Simulation summary

LaNbN2Cl2 [R3m], sheet, 2 layers by PBE+D3(BJ) => cleavage energy E$_{cl}$ 0.29 J m-2
BiInSe$_{3}$ (bismuth indium selenide) [P2$_{1}$/m], nanosheet, 1 ML by PET-OMat-S+D3(BJ) (machine-learned potential) => cleavage energy E$_{cl}$ 0.37 J m-2
WMoSe4 [C2/m], sheet, 1 layer by PBE+D3(BJ) => cleavage energy E$_{cl}$ 0.57 J m-2
LiBiCl$_{2}$Br$_{2}$ [Cmmm], nanosheet, 1 ML by MACE-MPA-0+D3(BJ) (machine-learned potential) => cleavage energy E$_{cl}$ 0.21 J m-2
InGaSSe [R3m], nanosheet, 2 layers thick by LDA => cleavage energy E$_{cl}$ 0.16 J m-2
BiSbSeTe$_{2}$ [C2/m], nanosheet, 2 layers thick by PET-MAD-S 1.6+D3(BJ) (machine-learned potential) => cleavage energy E$_{cl}$ 0.35 J m-2
CdCl2 [R-3m], sheet, 1 layer by r2SCAN+D3(BJ) => cleavage energy E$_{cl}$ 0.19 J m-2
MoSeTe [Pmn2$_{1}$], nanosheet, 4 layers thick by rVV10 => cleavage energy E$_{cl}$ 0.41 J m-2